Calculated properties

r²SCAN+rVV10 gives Cs4Au2BiP (cesium gold bismuth phosphide) (No. 38) a distance to the convex hull of 18 meV/atom, a cohesive energy of the solid of 2.66 eV per atom, a ρ of 6.33 g/cc and a formation energy with SOC of -0.547 eV per atom.